Computed values

Crystal & Space group & System & Method & Remark & Result \\
\hline
Cr$_{4}$O(PO$_{4}$)$_{2}$ & P2$_{1}$/c & - & r2SCAN+U & - & electrons per atom (filled shells, Cr 3d) 4.4; band centre from the valence band top (filled shells, Cr 3d) -1.86 eV; electrons per atom (filled shells, P 3p) 1.1; band centre from the valence band top (filled shells, P 3p) -8.09 eV; electrons per atom (filled shells, O 2p) 5.1; band centre from the valence band top (filled shells, O 2p) -5.76 eV \\
La$_{2}$Au$_{6}$Si$_{3}$ & P-62m & - & r2SCAN & - & colour CIELAB (L*) 74; colour CIELAB (a*) 1; colour CIELAB (b*) 4; colour CIELAB (C*) 4 \\
CaTaIr & P4/nmm & (101) surface, 11.2 Å film & vdW-DF-C09 & doubtful: it includes the strain energy of another functional's geometry & surface energy 1.94 J/m2 \\
cubic Mn3Ga & Fm-3m & - & OFR2 & - & volume 12.0 Å³/atom \\
In$_{4}$NAs$_{3}$ & P3m1 & lattice fixed to that of In$_{4}$NP$_{3}$ & PBEsol & - & lowest optical phonon at the zone centre (negative if imaginary) 16.17 cm⁻¹ \\
WMo3Se4S4 & P3m1 & at 300 K & r2SCAN+rVV10 & - & lattice thermal conductivity 47 W/(m K); isotopically pure lattice thermal conductivity 54 W/(m K); lattice thermal conductivity in 100 nm grains 20 W/(m K); lattice thermal diffusivity 25 mm²/s; isochoric heat capacity 1.89 MJ/(m³ K); heat capacity weighted anharmonic linewidth percent of frequency 0.22 \\
CaRh$_{2}$Ga$_{9}$ & P6/mmm & - & r2SCAN & - & plasma frequency 3.47 eV; rms Fermi velocity 5.93 ×10⁵ m/s; resistivity times mean free path 28.0 ×10⁻¹⁶ Ω m²; lowest plasma frequency 3.30 eV; highest plasma frequency 3.80 eV; resistivity times mean free path along best axis 23.7 ×10⁻¹⁶ Ω m² \\
AgZn2AlS4 & I-42m & N on S's site & DD-RSH-CAM & further charges may be stable & transition level above valence band (+1/0) 0.90 eV; transition level below conduction band (+1/0) 2.90 eV; transition level above valence band (0/-1) 1.14 eV; transition level below conduction band (0/-1) 2.66 eV \\
Ca4Mg2Ag5 & Ibam & - & r2SCAN & - & states at the Fermi level 0.52 per eV per atom \\
Ag$_{6}$MgF$_{12}$ & R-3 & - & r2SCAN & - & vibrational free energy (50 K) 36 meV/atom; vibrational free energy (100 K) 32 meV/atom; vibrational free energy (200 K) 14 meV/atom; vibrational free energy (298 K) -15 meV/atom; vibrational free energy (600 K) -144 meV/atom; vibrational free energy (1000 K) -374 meV/atom \\
NiAg$_{2}$Cu$_{4}$ & R3m & - & SevenNet-0 (machine-learned potential) & - & energy of formation 0.12 eV/atom \\
Sr(OH)Cl·2H$_{2}$O & P4/nmm & - & r2SCAN+rVV10 & - & mean electron mass 0.47 m_e \\
pyrite-type PdN$_{2}$ & - & (100) surface plane & r2SCAN & - & work function 4.33 eV \\
AlTaO$_{4}$ & C2/m & - & r2SCAN & - & energy of formation -3.20 eV/atom \\
Fe$_{2}$TiIn & P4/mmm & - & r2SCAN & - & width of hyperbolic range 0.00 eV; mean interband ε2 from 800 to 2500 nm 31 \\
MgMoO4 & Cmcm & - & r2SCAN & - & rms displacement at 298 K (O, a) 0.092 Å; rms displacement at 298 K (O, b) 0.093 Å; rms displacement at 298 K (O, c) 0.096 Å \\